Q: What does r2SCAN meta-GGA give for In2Au5Pd5 in C2/m?
A: The Pd 4d orbital occupancy per atom is 9.4, the palladium 4d band centre (filled states only, Fermi level at zero) is -2.54 eV, the Au 5d orbital occupancy per atom is 9.7, the gold 5d band centre (filled states only, Fermi level at zero) is -4.48 eV, the In 5s orbital occupancy per atom is 1.2 and the indium 5s band centre (filled states only, Fermi level at zero) is -6.42 eV.

Q: What does r2SCAN+rVV10 give for PdNi2Te3 in P21/m?
A: The Ni 3d orbital occupancy per atom is 8.9, the nickel 3d band centre (filled states only, Fermi level at zero) is -2.08 eV, the Pd 4d orbital occupancy per atom is 9.2, the palladium 4d band centre (filled states only, Fermi level at zero) is -3.40 eV, the Te 5s orbital occupancy per atom is 1.9 and the tellurium 5s band centre (filled states only, Fermi level at zero) is -11.86 eV.

Task: estimate the r2SCAN meta-GGA result for PdNbTi2 in P4/mmm.
Answer: Ti 3d orbital occupancy per atom 2.8, titanium 3d band centre (filled states only, Fermi level at zero) -1.55 eV, Nb 4d orbital occupancy per atom 4.5, niobium 4d band centre (filled states only, Fermi level at zero) -1.60 eV, Pd 4d orbital occupancy per atom 9.2 and palladium 4d band centre (filled states only, Fermi level at zero) -3.91 eV

Task: estimate the r2SCAN meta-GGA result for Ga27As25N2 in P1.
Answer: As 4p orbital occupancy per atom 3.6, normalized first moment of the occupied As 4p projected density of states about the VBM -3.04 eV, N 2p orbital occupancy per atom 4.1 and normalized first moment of the occupied N 2p projected density of states about the VBM -4.28 eV